{"compound": "Ar (argon)", "space_group": "R3̄m", "system": "P = 2 GPa", "method": "r2SCAN+D3(BJ)", "enthalpy difference with respect to bcc [meV atom⁻¹]": -11.68}